AmS2Br2 in C2/m | r2SCAN+rVV10 | total spin moment: 0.00 μB/formula unit
monoclinic Pa(OH)5·H2O in Cm | r2SCAN+rVV10 | total magnetic moment per formula unit: 0.00 μB